BeZnSe<sub>2</sub> (#33), P = 3 GPa | GGA-PBEsol | volume: 18.7 Å³/atom
Pb<sub>2</sub>NiPaS<sub>5</sub> (#36) | r2SCAN meta-GGA | volume: 23.7 Å³/atom